Simulation summary

crystal  symmetry  system  functional  binding energy of one added O atom [eV]  volume that one added O atom takes up [Å³]  change of the cell's net moment with one O atom added [μB]
Ti5Re4  P-3m1  interstitial O  r2SCAN  3.18  5.2  0.00